Simulation summary

Task: estimate the HSE06+BSE result for La2O7Zr2 pyrochlore (remark: doubtful).
Answer: binding energy of the first direct exciton 0.579 eV and refractive index n at 589 nm with electron-hole interaction 2.086

Q: What does PBEsol+SOC give for CoO6Sb2 (space group P-31m)?
A: The net spin moment is 0.33 μ_B/atom.